| Compound | Space group | Method | Single-crystal elastic constant C11 [GPa] | Single-crystal elastic constant C12 [GPa] | Single-crystal elastic constant C13 [GPa] | Single-crystal elastic constant C33 [GPa] | Single-crystal elastic constant C44 [GPa] | Single-crystal elastic constant C66 [GPa] |
|---|---|---|---|---|---|---|---|---|
| tetragonal BaAc2ZnO5 | I4/mcm, #140 | r²SCAN | 176 | 78.4 | 71.9 | 178 | 54.2 | 57.1 |